Simulation summary

MgRh2Y2 (P4/mbm, No. 127), (100) slab by RPBE => adsorption energy of whole N2 in RPBE -0.37 eV